DFT results

We ran GAM on Be1 Cd1 Hg1 Te3 (Imm2) and found that its enthalpy of formation is -0.02 eV/atom.

When Ac2 Cr1 Fe1 O6 (P4/mmm) is calculated with r²SCAN+U, the average volume of iron atoms by Bader partitioning is 7.0 Å³, the average volume of chromium atoms by Bader partitioning is 7.2 Å³, the average volume of actinium atoms by Bader partitioning is 19.9 Å³ and the average volume of oxygen atoms by Bader partitioning is 11.7 Å³.

When a neutral carbon interstitial in N3 Nb2 Zr1 (R32) (48-atom host supercell) is calculated with r²SCAN+SOC, the mean density of states in a window of roughly ±0.4 eV centred on E_F is 0.318 states/eV per atom.

When NaIn4As3 (P-3m1) is calculated with r²SCAN+rVV10, the enthalpy of formation is -0.29 eV/atom.

When Cd2ZnO3 (Imm2) is calculated with HSE06+SOC, the thermopower S (undoped, a direction, 900 K) is -529 μV K⁻¹, the thermoelectric power of the undoped crystal parallel to the b axis at 900 K is -519 μV K⁻¹ and the Seebeck coefficient S_c of the undoped material at 900 K is -521 μV K⁻¹.

We ran DFT-r2SCAN on C1 Ca4 N4 (Pnma) and found that its modulus of elasticity in shear is 32 GPa and its Young modulus is 84 GPa.

When Al2 Ir2 Ni1 Ti3 Zn1 (Amm2) is calculated with DFT-r2SCAN, the Ti 3d electron count per atom (filled states) is 2.9, the Ti 3d-band center vs. E_F (occupied states) is -2.14 eV, the Ni 3d electron count per atom (filled states) is 8.9, the Ni 3d-band center vs. E_F (occupied states) is -2.17 eV, the Ir 5d electron count per atom (filled states) is 8.0 and the Ir 5d-band center vs. E_F (occupied states) is -3.35 eV.

We ran v2-sregTM on TaMoCo3Al3 (Pmm2) and found that its mean density of states in a window of roughly ±0.2 eV centred on E_F is 0.651 states/eV per atom, its degree of spin polarisation around E_F is -13.53 % and its max. atomic spin moment m_s is 1.505 μ_B.